Calculated properties

γ-CuTi-type AgTi by HSE06 -> unit cell volume 69.08 Å³, number of atoms in the cell 4
α-gallium trifluoride by HSE06+D3 -> unit-cell volume (hexagonal axes, Z = 6) 279.4 Å³
La3Ga5O12 (Ia-3d) by r2SCAN -> conventional cell volume 2030 Å³, number of formula units Z 8, volume per atom 12.69 Å³
Y3TaO7 (Cmcm) by PET-OMat-S (machine-learned potential) -> unit cell volume (Z = 4) 590.7 Å³
AlGeNd (I41md) by PBE+D3 -> cell volume (12 atoms) 260.2 Å³
Ag2S4SiSr (I222) by PBEsol -> volume of the unit cell 338.3 Å³, number of formula units Z 2
BeSnPSb (Cc) by r2SCAN -> volume of the conventional unit cell 378.5 Å³, number of atoms in the cell 16, volume per atom 23.66 Å³
CdH2 (P42/mnm) by r2SCAN -> unit cell volume (6 atoms) 69.95 Å³, volume per atom 11.66 Å³
Ga2B2AsPSb2 (C2) by r2SCAN -> unit-cell volume 313.2 Å³, number of formula units Z 2, volume per atom 19.58 Å³
LuNb2ScSi2 (Ima2) by PET-OMAD-S (machine-learned potential) -> unit-cell volume (Z = 8) 894.3 Å³
AlKTe2 (C2/c) by r2SCAN+rVV10 -> unit cell volume 2248 Å³, number of atoms in the cell 64, volume per atom 35.13 Å³
copper cadmium tin selenide (Pmm2) by LDA -> cell volume V (Z = 1) 192.2 Å³
KHg2 (P6/mmm) by r2SCAN -> unit cell volume (3 atoms) 93.12 Å³
GeHfO3 (Amm2) by MACE-MPA-0 (machine-learned potential) -> volume of the unit cell 142.4 Å³, number of atoms in the cell 10, volume per atom 14.24 Å³
CN3V4 (P2/m) by HSE12 -> conventional cell volume 66.34 Å³, number of atoms in the cell 8, volume per atom 8.293 Å³
AgBr4CoCu (I-4) by PBEsol -> unit cell volume 368.4 Å³, number of formula units Z 2, volume per atom 26.31 Å³
Cu2LaP2 (P4/nmm) by PET-MAD-S 1.6 (machine-learned potential) -> volume of the unit cell 167.0 Å³, number of atoms in the cell 10, volume per atom 16.70 Å³
Bi4GeHg2Pb (I-4) by r2SCAN -> unit cell volume 600.6 Å³, number of atoms in the cell 16
bismuth(III) oxide (P-3m1) by PBE -> unit cell volume (5 atoms) 80.80 Å³, volume per atom 16.16 Å³
Sn4Sr (I4/mmm) by r2SCAN+rVV10 -> unit cell volume (Z = 2) 310.2 Å³, volume per atom 31.02 Å³
Co5FeGa4 (P4/mmm) by PBEsol -> conventional cell volume (10 atoms) 113.8 Å³, volume per atom 11.38 Å³
zinc metasilicate (C2/m) by PBEsol -> conventional cell volume 190.0 Å³, number of atoms in the cell 20
AlBaPdZn (R3m) by PBEsol -> volume of the unit cell (hexagonal axes) 288.1 Å³, number of formula units Z 3
GaN7P4 (C2/c) by r2SCAN+rVV10 -> conventional cell volume 551.0 Å³, number of atoms in the cell 48
LuN2OTa (Ima2) by SG4 -> cell volume (20 atoms) 240.0 Å³
ordered FeNi2Ge0.5Si0.5 (P4/mmm) by LDA -> unit-cell volume 84.99 Å³, number of atoms in the cell 8
Sn2YZr (Pm) by r2SCAN+SOC -> unit cell volume (Z = 1) 100.5 Å³
Mg6PdIn2 (P-62m) by r2SCAN -> volume of the unit cell 190.3 Å³, number of atoms in the cell 9
AlGaPSb (Pm) by PBE+D3 -> unit cell volume 199.4 Å³, number of formula units Z 2
AsHgO3 (P-31m) by r2SCAN+rVV10 -> unit cell volume 155.5 Å³, number of formula units Z 2
V2NbWO8 (Imm2) by PBEsol -> unit cell volume 255.2 Å³, number of atoms in the cell 24, volume per atom 10.63 Å³
η-AuSn4 (Ccce) by SevenNet-0 (machine-learned potential) -> conventional cell volume 529.8 Å³, number of formula units Z 4